First-principles data

Q: What does DFT-r2SCAN give for Ca5Ge3 [I4/mcm]?
A: The volume of the unit cell (Z = 4) is 874.2 Å³.

Task: estimate the DFT-r2SCAN result for CoCr2Se4 [Fd-3m].
Answer: unit-cell volume 1142 Å³, number of atoms in the cell 56 and volume per atom 20.39 Å³

Q: What does DFT-PBEsol give for LiAgCdSiSe3Te [P1]?
A: The volume of the conventional unit cell is 203.5 Å³ and the number of formula units Z is 1.

Q: What does r2SCAN+rVV10 give for Cs2LiO4V [Cmc21]?
A: The unit cell volume (32 atoms) is 588.2 Å³.

Q: What does DFT-r2SCAN give for AlGaO6Sc2 [R-3]?
A: The cell volume V (hexagonal axes) is 306.3 Å³ and the number of formula units Z is 3.

Q: What does DFT-HSE06 give for Cu2Hf3Pt [P4/mmm]?
A: The volume of the conventional unit cell (6 atoms) is 104.7 Å³.

Q: What does PBE+D3(BJ) give for 4H-S2Sn [P63mc]?
A: The conventional cell volume is 135.4 Å³ and the number of formula units Z is 2.

Task: estimate the DFT-PBEsol result for B2 AlCo [Pm-3m].
Answer: conventional cell volume (Z = 1) 22.47 Å³

Q: What does DFT-r2SCAN give for AlCoFe4 [P4/mmm]?
A: The conventional cell volume (Z = 1) is 71.38 Å³ and the volume per atom is 11.90 Å³.

Q: What does DFT-PBEsol give for TaWTi3C5 [R3m]?
A: The unit cell volume (hexagonal axes) is 304.9 Å³ and the number of atoms in the cell is 30.

Q: What does DFT-r2SCAN give for Al8H8Mo3N16Nb [P63/mmc]?
A: The unit cell volume is 691.9 Å³, the number of formula units Z is 2 and the volume per atom is 9.610 Å³.

Task: estimate the r2SCAN+rVV10 result for La2O6PbTi [R-3].
Answer: unit-cell volume (hexagonal axes) 442.2 Å³, number of atoms in the cell 30 and volume per atom 14.74 Å³

Q: What does HSE03 give for AgCu3Ni [R3m] (remark: doubtful)?
A: The unit cell volume (hexagonal axes) is 198.6 Å³ and the number of formula units Z is 3.

Task: estimate the DFT-HSE06 result for Rb2ZnGeSe4 [I-42m].
Answer: unit cell volume (16 atoms) 465.3 Å³ and volume per atom 29.08 Å³

Q: What does DFT-PBE give for LaY2 [P-6m2]?
A: The unit-cell volume (Z = 2) is 205.9 Å³.

Q: What does DFT-r2SCAN give for NiPtGe2 [Pmn21]?
A: The volume of the conventional unit cell (Z = 2) is 119.8 Å³.